As1 S1 Y1 Zn1 (R-3m); r²SCAN; conduction-band density-of-states effective mass 0.41 mₑ; NC (300 K) 6.6e+18 cm⁻³; gap to the next-higher conduction band 1.07 eV; hole effective mass 0.49 mₑ; mh* (DOS) 0.47 mₑ; NV (300 K) 8.2e+18 cm⁻³
Co7 Rh1 (Fm-3m), +3% biaxial strain in the (001) plane; r²SCAN; calculated band gap 0.0 eV
Bi2 Cs1 K2 Rb3 (P3m1); HSE; calculated direct gap Eg^dir 0.49 eV; calculated SOC-corrected band gap 0.00 eV
F-43m CdTe(111)B on R3m MoS2(0001); r²SCAN+rVV10 with HSE06 band edges; ΔEv (film relative to the substrate) 0.62 eV; ΔEc (film relative to the substrate) 0.50 eV
Cu1 Gd1 O3 (R-3c); r²SCAN; conduction-band effective mass parallel to the ab plane 1.9 mₑ; electron mass parallel to the c-axis 1.1 mₑ
Br8 Na1 Rb4 Tl3 (R-3m); r²SCAN+rVV10; mean Bader charge on rubidium atoms 0.83 e; mean Bader charge on sodium atoms 0.89 e; mean Bader charge on thallium atoms 0.66 e; mean Bader charge on bromine atoms -0.78 e
Y5Al3C4 (P4/mbm); r²SCAN; dν/dP of the highest-wavenumber mode 8.9 cm-1/GPa; mode Grüneisen parameter of the highest-frequency phonon 1.66; minimum mode Grüneisen parameter for frequencies at or above 50 cm-1 -0.1; bulk modulus B 108 GPa
Ba1 Cu1 Sc1 Se1 Te2 (Cmcm), Cu interstitial migration, ion charge: 1, path: the easiest; HSE06 on a learned potential's paths; diffusion energy barrier 0.53 eV
C16H16BrNO5 (P2_1); r²SCAN+rVV10; E_hull 293 meV per atom; cohesion energy 4.87 eV/atom; theoretical density 1.72 g/cc
Nb3S (I-42m); r²SCAN; Vzz at the S nucleus -1.03 ×10²¹ V/m²; sulfur electric field gradient (EFG) asymmetry parameter 0.85; absolute value of eQV_zz/h at the sulfur nucleus 1.73 MHz; position of the highest-frequency peak in the sulfur NQR spectrum 0.961 MHz
Al1 O3 Si1 (P-31m), interstitial H; r²SCAN with HSE06 band edges; emission bandwidth at 300 K for electron capture by a center of charge 0 0.91 eV
C1 Hf4 N3 (Pm-3m); r²SCAN (remark: without LO-TO splitting); highest Γ-point phonon frequency 573 cm^-1